DFT results

We ran linear response in r²SCAN on L21 ScCu2Al and found that its total EPC strength is 0.30.
When CsC8 (space group #191) is calculated with linear response in r²SCAN, the total EPC strength is 0.37.